Q: What does DFT-PBEsol give for GaCo3 (No. 71)?
A: The total spin moment is 4.35 μB/formula unit.

Q: What does r2SCAN+rVV10 give for Al5Se8 (No. 216)?
A: The total spin moment is 0.00 μB/formula unit.

Q: What does PBEsol+SOC give for W3MoO8 (No. 221) (remark: doubtful: a missing or small moment may come from starting with too little spin, or none)?
A: The total spin moment is 0.00 μB/formula unit.

Q: What does DFT-r2SCAN give for Ba2Sc4Os2SnGe (Pmma)?
A: The total spin moment is 0.00 μB/formula unit.

Q: What does DFT-r2SCAN give for α-Ti3SiC2?
A: The total spin moment is 0.00 μB/formula unit.

Q: What does BEEF-vdW give for rhombohedral FeLaO3 (remark: other calculations of this phase find no net moment)?
A: The total spin moment is 3.43 μB/formula unit.

Task: estimate the r2SCAN+U result for Os4Cu3O12 (No. 12) (remark: the magnetic order is undecided).
Answer: total spin moment 0.00 μB/formula unit

Q: What does r2SCAN+U give for RuCrBr3Cl3 (No. 146)?
A: The total spin moment is 0.00 μB/formula unit.